intermetallic Nd$_{2}$Ir$_{7}$ (space group R$\bar{3}$m) was studied in r2SCAN meta-GGA (remark: 4f levels left out), where its hull distance equals 17 meV/atom, its DOS at the Fermi level equals 0.84 per eV per atom, its unrenormalised electronic heat capacity coefficient equals 17.91 mJ/(mol K²), its ρ$_{calc}$ equals 16.8 g/cm^3 and its SOC-corrected formation energy equals -0.523 eV atom⁻¹.
TiYB4 (space group Pmmm, #47) (1/1 SL) was studied in PBEsol+DMFT, where its Sommerfeld coefficient γ equals 3.834 mJ/(mol K²).